Computed values

Q: What does r2SCAN+U give for Fr2K4Fe2O5 (space group C2/m, #12)?
A: The energy above hull is 0.0 meV/atom, the density is 4.69 g/cm³ and the formation energy with spin-orbit coupling is -1.467 eV/atom.

Task: estimate the DFT-r2SCAN result for La3MnGaS7 (space group P6_3, #173).
Answer: energy above hull 0.0 meV/atom, cohesive energy 5.18 eV/atom and density 4.59 g/cm³

Task: estimate the r2SCAN+rVV10 result for C17H14AuClN2 (space group P-1, #2).
Answer: energy above hull 262 meV/atom, cohesive energy 5.06 eV/atom, density 2.19 g/cm³ and formation energy with spin-orbit coupling 0.036 eV/atom

Q: What does r2SCAN+rVV10 give for Cs2AgCl7 (space group I4/mmm, #139)?
A: The energy above hull is 12 meV/atom, the cohesive energy is 2.64 eV/atom and the density is 3.46 g/cm³.

Q: What does r2SCAN+U give for CaLaMnSnO6 (space group P1, #1)?
A: The energy above hull is 40 meV/atom, the density is 5.97 g/cm³ and the formation energy with spin-orbit coupling is -2.759 eV/atom.

Task: estimate the r2SCAN+rVV10 result for AgGaSnSe4 (space group I-4, #82).
Answer: energy above hull 10 meV/atom, cohesive energy 3.40 eV/atom, density 5.49 g/cm³ and formation energy with spin-orbit coupling -0.472 eV/atom
In experiments on AgGaSnSe4 (tetragonal), the density is 5.419 g/cm³ (calculated from X-ray cell).

Q: What does DFT-r2SCAN give for Ag3(PF6)Br2 (space group C2/m, #12)?
A: The energy above hull is 0.0 meV/atom, the cohesive energy is 3.45 eV/atom and the density is 4.98 g/cm³.

Q: What does r2SCAN+rVV10 give for C6H8N10S2Zn (space group P-1, #2)?
A: The energy above hull is 295 meV/atom, the cohesive energy is 4.42 eV/atom and the density is 1.88 g/cm³.